formula & space group & theory & conventional cell volume [Å³] & number of atoms in the cell & volume per atom [Å³] \\
\hline
NaClF & I4/mmm & WC & 202.5 & 12 & 16.87 \\